## Hf3Pd (space group Cmcm)
DFT-r2SCAN results
worst-axis resistivity scaling figure of merit ρ_0 × λ: 30.1 ×10⁻¹⁶ Ω m²

## HfZrMoRh (space group P4mm)
DFT-r2SCAN results
worst-axis resistivity scaling figure of merit ρ_0 × λ: 14.1 ×10⁻¹⁶ Ω m²

## FeRh4Zn2In (space group P4/mmm)
DFT-r2SCAN results
worst-axis resistivity scaling figure of merit ρ_0 × λ: 15.6 ×10⁻¹⁶ Ω m²
transport spin polarisation: 28 %

## Ca3Ni (space group Cmcm)
r2SCAN+rVV10 results
worst-axis resistivity scaling figure of merit ρ_0 × λ: 44.7 ×10⁻¹⁶ Ω m²

## Ni5Ir (space group C2/m)
DFT-r2SCAN results
worst-axis resistivity scaling figure of merit ρ_0 × λ: 9.50 ×10⁻¹⁶ Ω m²
transport spin polarisation: 46 %

## CaIrSn (space group P4/nmm)
DFT-r2SCAN results
worst-axis resistivity scaling figure of merit ρ_0 × λ: 28.5 ×10⁻¹⁶ Ω m²

## EuNiIn2 (space group Cmcm)
DFT-r2SCAN results
worst-axis resistivity scaling figure of merit ρ_0 × λ: 18.7 ×10⁻¹⁶ Ω m²
transport spin polarisation: -19 %

## Sr2Pd3InSn4 (space group P-4m2)
DFT-r2SCAN results
worst-axis resistivity scaling figure of merit ρ_0 × λ: 28.1 ×10⁻¹⁶ Ω m²